Simulation summary

formula & space group & system & functional & result \\
\hline
tetragonal CuScTe$_{2}$ & I-42d & - & PBEsol & calculated lowest direct bandgap 1.107 eV \\
Co3Pt5 & P4/mmm & - & r²SCAN & direction-averaged coefficient of linear thermal expansion (CLTE) at 300 K 11.0 ppm/°C; mean α$_{L}$ (300–1000 K) 11.4 ppm/°C; direction-averaged linear thermal expansivity at 300 K from a full quasi-harmonic calculation 11.9 ppm/°C; electronic component α$_{e}$ of the coefficient of thermal expansion 0.1 ppm/°C; average Gruneisen parameter at 300 K 2.59; thermal pressure coefficient γ$_{V}$ at 300 K 7.6 MPa/K \\
tetragonal K$_{2}$NaIrF$_{6}$ & I4/m & - & r²SCAN & magnitude of C$_{Q}$(Na) 0.384 MHz; highest pure quadrupole resonance frequency of sodium 0.192 MHz \\
monoclinic WTiO$_{4}$ & P2$_{1}$ & neutral O vacancy (site 4 of 4), 24-site supercell & PBEsol & calculated gap between the highest occupied and lowest unoccupied levels 0.084 eV \\
WC(10-10)/AgGaS$_{2}$(101) junction & - & - & r²SCAN+rVV10 & shortest interatomic distance across the interface 1.83 Å; interface dipole 0.80 eV \\
monoclinic Ag$_{2}$Cr$_{2}$O$_{7}$ & C2/m & - & MS0 & calculated lowest direct bandgap 1.009 eV \\
monoclinic La$_{8}$Al$_{2}$Ge & C2/m & - & r²SCAN & abs. cross section per particle volume (small sphere in water, 400–700 nm) 15 μm²/μm³; abs. cross section per particle volume (small sphere in water, 700–1350 nm) 4.2 μm²/μm³ \\
trigonal SrCu$_{2}$Se$_{2}$(10-11) surface & P-3m1 & 9.5 Å slab & HISS+SOC & calculated lowest direct bandgap 2.290 eV \\
LiBiO3 & R3c & on the lattice of LiNbO3 & PBEsol & electron effective mass m* 0.44 m_e \\
orthorhombic Fe$_{3}$Al$_{2}$Si$_{4}$ & Cmcm & evaluated at temperature T = 300 K & r²SCAN & heat-carrier mean free path (median) 24 nm; v$_{median}$ of heat-carrying phonons 4.3 km s⁻¹; median lifetime of the phonons responsible for heat conduction 5.2 ps \\
Ag2Cl13 & P-1 & - & r²SCAN+rVV10 & elastic stiffness constant C$_{11}$ 19.6 GPa; elastic stiffness constant C$_{12}$ 5.5 GPa; elastic stiffness constant C$_{13}$ 5.3 GPa; elastic stiffness constant C$_{22}$ 36.2 GPa; elastic stiffness constant C$_{23}$ 11.7 GPa; elastic stiffness constant C$_{33}$ 27.6 GPa \\
P63/mmc Hf(10-10) on P2/c MgWO4(010) & - & - & r²SCAN+rVV10 & shortest interatomic distance across the interface 2.07 Å; interface dipole 0.319 eV \\
In$_{x}$Ga$_{1-x}$As (x = 0.75)/In$_{x}$Al$_{1-x}$As (x = 0.75) heterostructure, (001) orientation, at the in-plane lattice constant of In$_{0.75}$Al$_{0.25}$As & - & - & HSE06 with spin–orbit coupling & conduction band discontinuity ΔE$_{c}$ (positive if higher in In$_{0.75}$Al$_{0.25}$As) 0.312 eV; valence band discontinuity ΔE$_{v}$ (positive if higher in In$_{0.75}$Ga$_{0.25}$As) 0.123 eV; calculated band gap of In$_{0.75}$Ga$_{0.25}$As 0.415 eV; calculated band gap of In$_{0.75}$Al$_{0.25}$As 0.851 eV \\
cubic MgTiZn$_{2}$ & Fm-3m & - & r²SCAN & ε$_{1}$ at 633 nm 2.0; imaginary dielectric function ε$_{2}$(633 nm) 17 \\
Ta2Ru3Pt2 & C2/m & - & r²SCAN & number of electrons in occupied 5d states per Ta atom 3.8; tantalum 5d band centre (filled states only, Fermi level at zero) -3.02 eV; number of electrons in occupied 4d states per Ru atom 7.2; ruthenium 4d band centre (filled states only, Fermi level at zero) -2.76 eV; number of electrons in occupied 5d states per Pt atom 8.8; platinum 5d band centre (filled states only, Fermi level at zero) -4.03 eV \\
cubic CeCr$_{2}$Al$_{20}$(110) surface & Fd-3m & half a layer of CrAl termination above 2 Al & r²SCAN & magnetization integrated within the sphere around each topmost Cr atom 3.39 Bohr magnetons \\